Simulation summary

SiN2(201) surface [Pa-3], N-terminated, with N and 2 Si beneath
functional: r2SCAN
surface energy: 3.45 J/m²